Simulation summary

| Formula | Space group | Method | Result |
|---|---|---|---|
| SrMn3InAl7Te16 | P1 | DFT-HSE06 | unit cell volume (Z = 1) 939.7 Å³ |
| BaAl2ZrO6 | I-42m | DFT-PBEsol | cell volume V 214.3 Å³; number of formula units Z 2 |
| hcp V | - | DFT (LDA) | unit cell volume 25.77 Å³; number of atoms in the cell 2; volume per atom 12.89 Å³ |
| Cr2Pd2AgAu3 | Fmmm | BEEF-vdW | unit-cell volume (Z = 4) 547.2 Å³; volume per atom 17.10 Å³ |
| Pt2NiGe | Fmmm | DFT-r2SCAN | unit cell volume 443.8 Å³; number of formula units Z 8 |
| ScCoC2 | Amm2 | SevenNet-l3i5 (machine-learned potential) | unit cell volume (8 atoms) 85.11 Å³; volume per atom 10.64 Å³ |
| Ag3PS3 | R3c | DFT-r2SCAN | volume of the unit cell (hexagonal axes) 889.6 Å³; number of formula units Z 6; volume per atom 21.18 Å³ |
| Cu2CdSiTe4 | Ama2 | DFT-HSE06 | unit cell volume (Z = 4) 910.0 Å³ |
| L12 Pt3In | Pm-3m | r2SCAN+SOC | conventional cell volume (Z = 1) 64.63 Å³; volume per atom 16.16 Å³ |
| AgAlS2 | R-3m | DFT-r2SCAN | conventional cell volume (hexagonal axes, 12 atoms) 235.0 Å³; volume per atom 19.58 Å³ |
| Fe14CoRu | Cmmm | DFT-r2SCAN | unit-cell volume 381.1 Å³; number of atoms in the cell 32 |
| Ag2HgSiS3Te | Cm | mBEEF | unit-cell volume (Z = 2) 400.4 Å³ |
| H-phase Ti2AlC | - | DFT-r2SCAN | unit cell volume (Z = 2) 110.9 Å³ |
| TaV5Nb | P-1 | DFT-PBEsol | unit cell volume (Z = 2) 201.1 Å³ |
| Cs2AgCl | R3m | DFT-PBEsol | volume of the unit cell (hexagonal axes) 544.7 Å³; number of atoms in the cell 12; volume per atom 45.39 Å³ |
| Ni2SeS | R3m | r2SCAN+rVV10 | unit cell volume (hexagonal axes) 526.0 Å³; number of formula units Z 9 |